{"formula": "WMo2N", "sg": "Pmma", "xc": "r2SCAN", "volume of the conventional unit cell [Å³]": 209.0, "number of formula units Z": 4}
{"formula": "SmRhIn", "sg": "P-62m, No. 189", "xc": "r2SCAN", "volume of the conventional unit cell [Å³]": 196.6, "number of formula units Z": 3}
{"formula": "Na3Tl2NbSe6", "sg": "C2/m, No. 12", "xc": "r²SCAN+rVV10", "volume of the conventional unit cell [Å³]": 587.0, "number of atoms in the cell": 24}
{"formula": "Mg2TaO4", "sg": "Immm, No. 71", "xc": "r2SCAN", "volume of the conventional unit cell (Z = 4) [Å³]": 318.6, "volume per atom [Å³]": 11.38}